| Compound | Symmetry | System | Theory | E_vac − E_F [eV] | expt. |
|---|---|---|---|---|---|
| orthorhombic AlCaSi | Pnma | (001)-oriented surface | r²SCAN | 2.7 | - |
| rutile-type O2Ru | - | (101)-oriented surface | r²SCAN | 5.3 | O2Ru (P42/mnm): work function = 5 eV (approximate, electrode) |
| orthorhombic AgCu6 | Immm | (110)-oriented surface, 10.5 Å thick film | GGA-PBEsol | 4.8 | - |
| orthorhombic CeIn4Pd | Cmcm | (001)-oriented surface, In-terminated, with CePdIn beneath | r²SCAN | 3.9 | - |
| Ti3NiIr2GaAl2 | Amm2 | (131) surface, ending in 2 Ir over 2 Ti | r²SCAN | 4.4 | - |
| rhombohedral Al8Hf3Nb | R3m | (0001)-oriented surface, terminated by 3 Al, with Hf, Al and Nb beneath | r²SCAN | 4.0 | - |
| trigonal Fe4MnTi | P-3m1 | (11-21)-oriented surface | r²SCAN | 3.9 | - |
| GeNi3Te2 | - | isolated sheet, bilayer, 0° twist, Te atop Ge | r2SCAN+rVV10 | 4.4 | - |